Computed values

1. Y2Sc2AlInN6 [Cm]: DFT-PBEsol volume of the unit cell 288.9 Å³, number of formula units Z 2
2. Bi4Se3O4 [Amm2]: DFT (LDA) cell volume (Z = 2) 427.7 Å³
3. Li2Sc3AsS4 [R-3m]: DFT-r2SCAN cell volume V (hexagonal axes, 30 atoms) 561.3 Å³
4. thortveitite-type cobalt pyroarsenate: DFT-r2SCAN unit-cell volume (22 atoms) 260.4 Å³, volume per atom 11.84 Å³
5. Pb2InSe2Cl [P6_3mc]: r2SCAN+rVV10 unit cell volume (Z = 2) 358.9 Å³
6. tetragonal YC2 [I4/mmm]: DFT-PBE unit cell volume 83.98 Å³, number of atoms in the cell 6, volume per atom 14.00 Å³
7. Pb4Po3I2 [C2/m]: r2SCAN+rVV10 volume of the unit cell (18 atoms) 701.5 Å³, volume per atom 38.97 Å³
8. CuGaTeSe [I2_12_12_1]: r2SCAN+rVV10 volume of the conventional unit cell 386.7 Å³, number of formula units Z 4
9. cubic potassium fluorogermanate: DFT-r2SCAN volume of the conventional unit cell 538.3 Å³, number of formula units Z 4
10. Ge3C [R3m]: DFT-PBEsol unit cell volume (hexagonal axes) 208.2 Å³, number of formula units Z 3
11. ThCr2Si2-type BaRu2As2 [I4/mmm]: DFT-r2SCAN unit cell volume (Z = 2) 215.0 Å³
12. Cs2ZnO2 [I4/mmm]: DFT-r2SCAN unit cell volume (Z = 2) 268.8 Å³
13. Ti [Im-3m]: DFT (LDA) unit cell volume 31.57 Å³, number of atoms in the cell 2
14. NbSiC2 [P3m1]: DFT-PBEsol unit cell volume 144.9 Å³, number of formula units Z 3, volume per atom 12.07 Å³
15. Pt2GeSn [Pmma]: DFT-PBEsol unit-cell volume (8 atoms) 149.0 Å³
16. BeCd3Se4 [P-43m]: DFT-PBEsol unit cell volume (Z = 1) 198.6 Å³
17. ordered Cd0.5Zn0.5S0.5Se0.5 [P3m1]: DFT (LDA) unit cell volume 90.31 Å³, number of atoms in the cell 4
18. SrPt2O4 [P4_2/mmc]: DFT-r2SCAN unit-cell volume 209.3 Å³, number of formula units Z 2
19. Nb3CP [Cmcm]: DFT-r2SCAN unit cell volume (20 atoms) 282.0 Å³
20. Rh3Sn [Fmmm]: DFT-PBEsol cell volume (16 atoms) 238.0 Å³
21. ZrTiZn [I4mm]: PET-OMat-S (machine-learned potential) unit cell volume (Z = 2) 110.5 Å³
22. Mn6B5C [Amm2]: DFT-r2SCAN volume of the unit cell (Z = 2) 200.2 Å³
23. Cs3Ag2Br2Cl3 [I4/mmm]: r2SCAN+rVV10 cell volume (Z = 2) 720.0 Å³
24. La2IrS [R-3m]: r2SCAN+rVV10 unit cell volume (hexagonal axes) 313.3 Å³, number of formula units Z 3